When HfMnRuIr (space group F-43m, cubic) is calculated with r2SCAN, the volume magnetization μ_0M is 0.80 T and the DOS spin polarization at E_F is 82 %.

When PuMn2 (space group R-3m, rhombohedral) is calculated with r2SCAN, the volume magnetization μ_0M is 0.54 T and the DOS spin polarization at E_F is 18 %.

When SrMgPdGa (space group R3m) is calculated with r2SCAN, the volume magnetization μ_0M is 0.022 T and the DOS spin polarization at E_F is -40 %.

When Fe4CoRh3 (space group P4/mmm, tetragonal) is calculated with r2SCAN, the volume magnetization μ_0M is 2.03 T and the DOS spin polarization at E_F is -70 %.